Computed values

Formula, Symmetry, Case, Method, Longest distance from Ba to its first shell of neighbours [Å], Mean transverse strain [%]
Ba₂CaWO₆ (barium calcium tungsten oxide), C2/m, +2% uniaxial strain along [001], r2SCAN, 3.305, -0.560